Calculated properties

Q: What does r²SCAN+rVV10 give for LaSnSe in I4/mmm?
A: The field gradient Vzz (Se) is -4.58 ×10²¹ V/m² and the field gradient's asymmetry (Se) is 0.00.

Task: estimate the DFT (r2SCAN) result for Sr₄AuGa in C2/c, #15.
Answer: field gradient Vzz (Ga) 5.00 ×10²¹ V/m², field gradient's asymmetry (Ga) 0.53, quadrupole coupling size (Ga) 20.7 MHz and highest NQR line (Ga) 10.8 MHz

Task: estimate the DFT (r2SCAN) result for Zr₂TcTl in P4/mmm, #123.
Answer: field gradient Vzz (Zr) 1.73 ×10²¹ V/m², field gradient's asymmetry (Zr) 0.00, quadrupole coupling size (Zr) 7.37 MHz, highest NQR line (Zr) 2.21 MHz, field gradient Vzz (Tc) 9.24 ×10²¹ V/m² and field gradient's asymmetry (Tc) 0.00

Q: What does DFT (r2SCAN) give for ErPdSn in Pnma?
A: The field gradient Vzz (Pd) is 4.70 ×10²¹ V/m², the field gradient's asymmetry (Pd) is 0.23, the quadrupole coupling size (Pd) is 75.0 MHz, the highest NQR line (Pd) is 22.3 MHz, the field gradient Vzz (Sn) is 12.0 ×10²¹ V/m² and the field gradient's asymmetry (Sn) is 0.02.

Q: What does DFT (r2SCAN) give for TiRhPtSn in I-4m2, #119?
A: The field gradient Vzz (Ti) is 1.81 ×10²¹ V/m², the field gradient's asymmetry (Ti) is 0.00, the quadrupole coupling size (Ti) is 10.8 MHz, the highest NQR line (Ti) is 2.32 MHz, the field gradient Vzz (Rh) is -1.20 ×10²¹ V/m² and the field gradient's asymmetry (Rh) is 0.00.

Q: What does DFT (r2SCAN) give for Li₂PbSiSe₃S in Cm, #8?
A: The field gradient Vzz (Li) is 0.16 ×10²¹ V/m², the field gradient's asymmetry (Li) is 0.15, the quadrupole coupling size (Li) is 0.154 MHz, the highest NQR line (Li) is 0.078 MHz, the field gradient Vzz (Pb) is 6.59 ×10²¹ V/m² and the field gradient's asymmetry (Pb) is 0.79.

Task: estimate the DFT (r2SCAN) result for YRh₂Sn in P4/mmm, #123.
Answer: field gradient Vzz (Y) 1.11 ×10²¹ V/m², field gradient's asymmetry (Y) 0.00, field gradient Vzz (Rh) 3.98 ×10²¹ V/m², field gradient's asymmetry (Rh) 0.56, field gradient Vzz (Sn) 9.56 ×10²¹ V/m² and field gradient's asymmetry (Sn) 0.00

Task: estimate the DFT (r2SCAN) result for Na₂Cr₂SiS₆ in C2/m, #12.
Answer: field gradient Vzz (Na) -0.54 ×10²¹ V/m², field gradient's asymmetry (Na) 0.07, quadrupole coupling size (Na) 1.35 MHz, highest NQR line (Na) 0.677 MHz, field gradient Vzz (Cr) 0.73 ×10²¹ V/m² and field gradient's asymmetry (Cr) 0.57